Computed values

Calculations on NbCrCo (Amm2, No. 38) with DFT-r2SCAN yield a states at the Fermi level of 0.90 per eV per atom.